Calculated properties

Ti2TaO3(10-10) surface [P-62m, no. 189] was studied in DFT-r2SCAN, where its electron work function equals 3.7 eV.
Mg5Cu(10-10) surface [P-62m, no. 189] (13.8 Å thick film) was studied in DFT-HSE06, where its electron work function equals 3.4 eV.
C15 GdMg2(100) surface (2 Mg termination above Gd) was studied in DFT-r2SCAN, where its electron work function equals 3.5 eV.
Within HISS, Hf2CrRh(110) surface [P4/mmm, no. 123] (6.8 Å thick film) is found to have an electron work function of 4.1 eV.
TaW7(001) surface [P4/mmm, no. 123] (TaW termination above 2 W) was studied in DFT-r2SCAN, where its electron work function equals 4.0 eV.
Nb4CoAs(101) surface [P4/mcc, no. 124] (7.8 Å thick film) was studied in r2SCAN+rVV10, where its electron work function equals 4.2 eV.
Within r2SCAN+rVV10, the (110) surface of NdBi [Fm-3m] (ending in half a plane of NdBi over NdBi) is found to have an electron work function of 4.0 eV.
ZrFe4Si2(010) surface [Pnnm, no. 58] was studied in DFT-r2SCAN, where its electron work function equals 3.8 eV.
Within DFT-r2SCAN, the (112) surface of MnFeCo2 [P4/mmm] is found to have an electron work function of 4.1 eV.
The (151) surface of Ca2Cd3Sn6 [Cmcm] was studied in DFT-r2SCAN, where its electron work function equals 4.0 eV.
The (11-20) surface of ScZnIn [P63mc] (8.9 Å film) was studied in HISS, where its electron work function equals 4.5 eV.
Within DFT-r2SCAN, Ba2Si5N8(001) surface [Pmn2_1, no. 31] (Si termination above Ba) is found to have an electron work function of 3.4 eV.
Within DFT-r2SCAN, the (110) surface of RbBa3O2 [Cmcm] is found to have an electron work function of 2.1 eV.
MgHf3N4(201) surface [C2/m, no. 12] was studied in DFT-r2SCAN, where its electron work function equals 3.0 eV.
HfCd(001) surface [P4/nmm, no. 129] was studied in DFT-r2SCAN, where its electron work function equals 3.5 eV.
Ba2SrPd(013) surface [Immm, no. 71] was studied in DFT-r2SCAN, where its electron work function equals 2.3 eV.
Ti2VGe2(101) surface [P4/mbm, no. 127] (9.3 Å thick film) was studied in DFT-r2SCAN, where its electron work function equals 4.1 eV.
Na3CrO4(100) surface [I-42m, no. 121] (12.5 Å thick film) was studied in DFT-r2SCAN, where its electron work function equals 3.3 eV.
Within DFT-r2SCAN, the (001) surface of Ti2AlO5 [Cmcm] (19.3 Å film) is found to have an electron work function of 3.2 eV.
Within r2SCAN+SOC, AgCuAl3(10-10) surface [P-3m1, no. 164] (11.0 Å thick film) is found to have an electron work function of 4.6 eV.
La6P2Se3S(001) surface [C2/m, no. 12] (a half-occupied layer of S termination above La) was studied in r2SCAN+rVV10, where its electron work function equals 3.1 eV.
TaWMo2C4(11-20) surface [P3m1, no. 156] (5.8 Å thick film) was studied in DFT-HSE06, where its electron work function equals 4.2 eV.
Within DFT-r2SCAN, the (103) surface of ErRh2Si2 [I4/mmm] (ending in Rh over Si) is found to have an electron work function of 4.3 eV.
Within DFT-r2SCAN, the (001) surface of HfTi5C5 [C2/m] (ending in Ti over TiC) is found to have an electron work function of 2.7 eV.
LaScPd2(110) surface [P4/mmm, no. 123] (11.9 Å thick film) was studied in r2SCAN+SOC, where its electron work function equals 2.9 eV.
Ta3TiC4(11-20) surface [R-3m, no. 166] (7.8 Å thick film) was studied in DFT-r2SCAN, where its electron work function equals 3.9 eV.
Within DFT-r2SCAN, Ba3O2Cl(40-1) surface [C2/m, no. 12] is found to have an electron work function of 2.3 eV.
Within DFT-r2SCAN, TaAl2Si(110) surface [I4/mmm, no. 139] is found to have an electron work function of 4.4 eV.
HfTa8Pt8AuAl9(10-10) surface [P31m, no. 157] was studied in DFT-r2SCAN, where its electron work function equals 4.4 eV.
Within r2SCAN+SOC, Hf2Zr3N4(10-11) surface [P-3m1, no. 164] (8.2 Å thick film) is found to have an electron work function of 3.4 eV.
Within DFT-r2SCAN, UPtGe(100) surface [Imm2, no. 44] (8.7 Å thick film) is found to have an electron work function of 4.0 eV.
Within DFT-PBEsol, NbRuNiAl(110) surface [F-43m, no. 216] (8.6 Å thick film) is found to have an electron work function of 4.5 eV.